First-principles data

crystal  symmetry  system  theory  result
Zn2Ge  Fm-3m  -  PET-MAD-S 1.6 (machine-learned potential)  lowest optical-branch frequency at the BZ center (negative for an imaginary mode) 135.3 1/cm
hexagonal hafnium zirconium nitride HfZr2N4  P63/mmc, No. 194  -  r²SCAN  ΔEf -1.78 eV per atom
AlB2-type VB2  P6/mmm  -  PBEsol  electronic density of states near the Fermi level (within about 0.4 eV) 0.388 states/eV per atom; ħω_p (directional average) 6.164 eV; bare in-plane plasma frequency ωp,ab 5.880 eV; intraband plasma frequency ωp (E ∥ c) 6.698 eV; bulk resistivity × MFP, directional mean 7.115 10⁻¹⁶ Ω m²; basal-plane ρλ 7.597 10⁻¹⁶ Ω m²
monoclinic trititanium pentaoxide  C2/m, No. 12  at T = 600 K  r²SCAN+U  κL 4.6 W/(m·K); lattice contribution to thermal conductivity in the isotopically pure limit 4.6 W/(m·K); lattice thermal conductivity at a grain size of 100 nm 3.9 W/(m·K); lattice thermal diffusivity 1.3 mm²/s; CV/V 3.40 MJ/(m³ K); heat-capacity-weighted phonon–phonon linewidth in per cent of frequency 4.7